* Rh3InPbS2 (R-3m): r2SCAN ε_2 at 3 eV excluding the intraband (Drude) term 12, ε_2 at 5 eV excluding the intraband (Drude) term 7.6
* SrPdCd2 (Cmcm): r2SCAN ε_2 at 0.5 eV excluding the intraband (Drude) term 46, ε_2 at 0.75 eV excluding the intraband (Drude) term 40, ε_2 at 1 eV excluding the intraband (Drude) term 39, ε_2 at 1.25 eV excluding the intraband (Drude) term 32, ε_2 at 1.5 eV excluding the intraband (Drude) term 20, ε_2 at 2 eV excluding the intraband (Drude) term 11
* Ce1 Co1 Ga1 (C2/m): r2SCAN ε_2 at 3 eV excluding the intraband (Drude) term 17, ε_2 at 5 eV excluding the intraband (Drude) term 9.8
* Al4 Ga1 Pd2 (R3̄m): r2SCAN ε_2 at 3 eV excluding the intraband (Drude) term 13, ε_2 at 5 eV excluding the intraband (Drude) term 6.2